Calculated properties

We ran r2SCAN shifted to the HSE06 gap on AgInCr4Se8 [F-43m] and found that its refractive index in the long-wavelength limit is 3.17, its electronic dielectric constant is 10.1, its refractive index at 589 nm is 3.77, its direct optical absorption onset E_onset at 1 μm⁻¹ is 1.49 eV, its calculated optical absorption onset relative to E_g is 0.82 eV and its direct optical absorption onset E_onset at 10 μm⁻¹ is 1.86 eV. When schafarzikite-type MnSb2O4 is calculated with r2SCAN+U shifted to the HSE06 gap, the refractive index in the long-wavelength limit is 2.07, the electronic dielectric constant is 4.27, the refractive index at 589 nm is 2.15, the zero-frequency electronic birefringence Δn(0) is 0.042, the double refraction for 589 nm light is 0.052 and the direct optical absorption onset E_onset at 1 μm⁻¹ is 2.89 eV.